KCaNiCl6 in C2 by HSE06 → calculated direct gap Eg^dir 1.60 eV
CeP2O6F2 in P-3m1 by HSE06 → calculated direct gap Eg^dir 3.15 eV, calculated Eg^SOC 3.03 eV